Calculated properties

crystal & space group & method & remark & result \\
\hline
WTi2SiC4 & P3m1 & PET-OMat-S (machine-learned potential) & - & unit cell volume (Z = 1) 100.3 Å³ \\
LaLu3Co2Sn5 & Cm & HSEsol & - & unit cell volume (22 atoms) 491.2 Å³; volume per atom 22.33 Å³ \\
CdGeP2 & P-4m2 & r²SCAN & - & unit cell volume 89.96 Å³; number of formula units Z 1 \\
K2CaPbI6 & Fm-3m & HSE06 & - & unit cell volume 1959 Å³; number of atoms in the cell 40 \\
YRuGa2 & Pnma & PBEsol & - & unit cell volume (Z = 4) 289.9 Å³ \\
NbW2Mo2C5 & P3m1 & PBEsol & - & unit cell volume (Z = 1) 104.3 Å³; volume per atom 10.43 Å³ \\
GdCuAl & P63/mmc & PET-OMat-S (machine-learned potential) & - & unit cell volume (6 atoms) 121.9 Å³ \\
PbS2O7 & P-1 & r2SCAN+rVV10 & - & unit cell volume (20 atoms) 274.0 Å³ \\
Cu2AuAl & P4/mmm & PET-OMAD-S (machine-learned potential) & - & unit cell volume 53.95 Å³; number of atoms in the cell 4 \\
MgTaPt2 & P4/mmm & LDA & - & unit cell volume 60.91 Å³; number of formula units Z 1 \\
Nb3VO10 & Pm & HSE06+D3 & - & unit cell volume 176.4 Å³; number of atoms in the cell 14; volume per atom 12.60 Å³ \\
Au5SiP & P4/mmm & BLYP & - & unit cell volume 139.5 Å³; number of atoms in the cell 7 \\
LuInAl2O6 & P4/mmm & PBEsol & - & unit cell volume 98.14 Å³; number of formula units Z 1 \\
Cs2GeF2Br2Cl2 & Fmmm & HSE06 & - & unit cell volume (36 atoms) 1137 Å³ \\
Ti4NiCu & P4/mmm & vdW-DF3-opt2 & - & unit cell volume (Z = 1) 87.91 Å³ \\
PrAg4Zn & F-43m & r²SCAN & - & unit cell volume (Z = 4) 483.1 Å³ \\
MnFe5Pt6 & Cmmm & PBEsol & not the ground state & unit cell volume (Z = 2) 324.5 Å³ \\
YAgAl & P-62m & OFR2 & - & unit cell volume (Z = 3) 186.7 Å³; volume per atom 20.75 Å³ \\
Al2AsSb & R3m & r²SCAN & - & unit cell volume (hexagonal axes) 313.5 Å³; number of atoms in the cell 12; volume per atom 26.13 Å³ \\
YbBr2 & Pnnm & PBEsol & - & unit cell volume 184.1 Å³; number of formula units Z 2; volume per atom 30.68 Å³ \\
Cs2Mo3AsS2 & Amm2 & PBEsol & - & unit cell volume (Z = 4) 817.6 Å³ \\
AgAu3Al2 & Amm2 & GAM & doubtful: it relaxed to a cell whose proportions differ from the given one's by over 8% & unit cell volume 205.1 Å³; number of atoms in the cell 12 \\
CuZn2WAs4 & I-42m & vdW-DF2 & - & unit cell volume (Z = 2) 404.2 Å³; volume per atom 25.26 Å³ \\
ZnMn2O4 & I41/a & PBE & - & unit cell volume 305.2 Å³; number of formula units Z 4 \\
YCuOTe & P4/nmm & LDA & - & unit cell volume (8 atoms) 138.6 Å³ \\
LiNi2FeO4 & P2/m & HSE06 & - & unit cell volume 71.28 Å³; number of atoms in the cell 8 \\
VMoCo4 & C2/m & PBE & - & unit cell volume (Z = 2) 141.3 Å³; volume per atom 11.77 Å³ \\
WV3C4 & P-6m2 & r²SCAN & - & unit cell volume 76.35 Å³; number of formula units Z 1 \\
TlGa3AlP5 & R3m & r²SCAN & - & unit cell volume (hexagonal axes) 647.9 Å³; number of formula units Z 3 \\
SrCo2As2 & I4/mmm & MACE-MPA-0 (machine-learned potential) & - & unit cell volume (Z = 2) 183.9 Å³; volume per atom 18.39 Å³ \\
Ge7C & P-43m & PET-OMAD-S (machine-learned potential) & - & unit cell volume 157.1 Å³; number of atoms in the cell 8 \\
AuCoS2 & P63/mmc & r²SCAN & - & unit cell volume 134.8 Å³; number of atoms in the cell 8 \\